DFT results

Calculations on SrGe2S5 (space group Fd-3m) with r2SCAN+rVV10 yield an energy offset between the first and second valence bands of 0.00 eV.
With r²SCAN, we obtain for RbScHBP$_2$O$_9$ (space group P$\bar{1}$) an energy offset between the first and second valence bands of 0.05 eV.
With r²SCAN, we obtain for Sr3Sn2O7 (space group Cmcm) an energy offset between the first and second valence bands of 0.00 eV.
With r2SCAN+rVV10, we obtain for CsBiGeI$_6$ (space group P312) an energy offset between the first and second valence bands of 0.39 eV.
Calculations on Sr4AsCl5 (space group C2/m) with r2SCAN+rVV10 yield an energy offset between the first and second valence bands of 0.24 eV.
With r²SCAN, we obtain for Zn2TeS (space group P-4m2) an energy offset between the first and second valence bands of 0.00 eV.
Calculations on AcGa$_3$(BO$_3$)$_4$ (space group R32) with r²SCAN yield an energy offset between the first and second valence bands of 0.35 eV.
Calculations on Mg$_3$Zr$_2$TiN$_6$ (space group C2/m) with r²SCAN yield an energy offset between the first and second valence bands of 0.00 eV.
With r²SCAN, we obtain for LiPr$_2$(CN$_2$)$_2$F$_3$ (space group C2/c) an energy offset between the first and second valence bands of 0.00 eV.
With r2SCAN+rVV10, we obtain for La$_2$BrCl$_5$ (space group Pm) an energy offset between the first and second valence bands of 0.03 eV.
With r2SCAN+rVV10, we obtain for Tl$_4$Bi$_2$S$_5$ (space group Pnma) an energy offset between the first and second valence bands of 0.00 eV.
With r2SCAN+rVV10, we obtain for Cs$_3$KNa$_2$As$_2$ (space group P3m1) an energy offset between the first and second valence bands of 0.00 eV.